Y2MgRu [P4/mmm, #123]
functional: r²SCAN
elastic constant C11: 141 GPa
elastic constant C12: 28.2 GPa
elastic constant C13: 42.0 GPa
elastic constant C33: 57.3 GPa
elastic constant C44: 35.2 GPa
elastic constant C66: 15.3 GPa

PbYGaCl6 [P42nm, #102]
functional: r2SCAN+rVV10
energy above the hull (EAH): 94 meV per atom
atomization energy per atom: 3.84 eV/atom
ρ: 3.45 g/cm3
E_form (SOC): -1.769 eV/atom

TaNb2W [Fm-3m]
functional: r²SCAN
unscreened intraband plasma energy: 8.51 eV
lowest plasmon excitation energy: 14.16 eV
total solar absorptance of an opaque surface: 33 %
visible light transmission (VLT) through a 10 nm film: 21 %
average interband ε₂ between 800 and 2500 nm: 12

Ba3Ga2Al3 [Cmcm, #63]
functional: r²SCAN
density of states at the Fermi level: 0.43 per eV per atom

BaIr2Sn2 [P4/nmm, #129]
functional: r²SCAN
d_NN(Ir–Sn): 2.68 angstrom
d_NN(Ba–Sn): 3.51 angstrom

Sc2CuAs2 [P63/mmc]
functional: r²SCAN
d_NN(Cu–As): 2.30 angstrom
d_NN(Sc–As): 2.71 angstrom

Cd5SSe4 [I-4, #82], neutral Cu interstitial (Cu_i), 30-atom cell, chemical potentials of the pure elements
functional: HSE
remark: doubtful: it includes the strain energy of another functional's geometry
ΔE_f: 1.84 eV

TaMnRuSi [F-43m, #216], ruthenium-99 Mössbauer spectra
functional: r²SCAN
Ru isomer shift relative to Ru metal: -0.22 mm/s
Mössbauer quadrupole coupling of ruthenium: 0.00 mm/s

KTbIn2Cl6 [R3, #146]
functional: r2SCAN+rVV10
mean Bader charge on potassium atoms: 0.86 e
mean Bader charge on terbium atoms: 2.12 e
mean Bader charge on indium atoms: 0.81 e
mean Bader charge on chlorine atoms: -0.77 e

WPdNi4 [F-43m, #216]
functional: PET-OMat-S (machine-learned potential)
remark: without LO-TO splitting
top zone-centre optical mode: 436 cm^-1

LaBiO2Cl2 [P4mm]
functional: r²SCAN
energy above the hull (EAH): 30 meV per atom
atomization energy per atom: 4.87 eV/atom
ρ: 6.49 g/cm3
E_form (SOC): -2.375 eV/atom

CaBe2As2 [P-3m1, #164]
functional: r2SCAN shifted to the HSE06 gap
calculated onset energy in excess of the band gap E_g: 1.21 eV
direct absorption onset at α = 10 μm⁻¹: 2.85 eV
direct contribution to the absorption coefficient at 589 nm: 0.045 per μm
η_max of an ideal 0.5 μm thick solar cell (direct transitions only): 6.6 %

BaCuSF (barium copper sulfur fluoride) [P4/nmm, #129]
functional: PBE0
volume: 19.1 A^3/atom

VAu7 [I4/mmm]
functional: GGA-PBEsol
DOS near E_F (about ±0.2 eV): 0.617 states/eV per atom
DOS spin polarization near E_F: 51.11 %
largest atomic spin magnetic moment: 2.129 μB

Sr2Si (100) (Pnma)/InSb (110) (F-43m) interface
functional: r2SCAN+rVV10
ideal work of separation (W_sep): 1.23 J/m^2
closest atomic contact across the interface: 2.50 angstrom
interface dipole barrier: -2.24 eV

2H-YCuO2, Ge dopant on a Cu site (Ge_Cu), sublattice concentration 1/8
functional: GGA-PBEsol
calculated E_gap (HOMO-LUMO): 0.021 eV

SCl2 (sulfur dichloride) [P212121, #19]
functional: r2SCAN+rVV10
mean Bader atomic volume of sulfur: 21.3 Å^3
mean Bader atomic volume of chlorine: 27.1 Å^3

NiCuAs2 [P-3m1]
functional: r²SCAN
formation energy from the elements: -0.15 eV/atom

Cd2Zn2SSe3 [Amm2, #38]
functional: CAM-B3LYP
volume: 25.1 A^3/atom

ZrTiZn2Si4 [P4mm, #99]
functional: PET-OMAD-S (machine-learned potential)
C44: 86.02 GPa
polycrystalline Poisson's ratio ν (Hill average): 0.225
longitudinal wave velocity of the polycrystalline aggregate: 6.494 km s⁻¹
polycrystalline transverse sound velocity: 3.866 km s⁻¹
Debye temperature from elastic constants: 519.9 K

Sr5Si2P6 [Pbam, #55]
functional: r2SCAN+rVV10
principal EFG component V_zz at the Si site: -2.15 ×10²¹ V/m²
quadrupole asymmetry parameter for silicon: 0.68

K2ReO4 [C2/m]
functional: r²SCAN
electron effective mass m*: 7.00 m_0

C17H11MnN5S2 [C2/c, #15]
functional: HSE
calculated electronic band gap: 2.54 eV

Mg3Ga4Al [Pmma]
functional: r²SCAN
4s-projected local density of states at the Fermi level per eV per gallium atom: 0.11
4p-projected local density of states at the Fermi level per eV per gallium atom: 0.40
3p-projected local density of states at the Fermi level per eV per aluminum atom: 0.20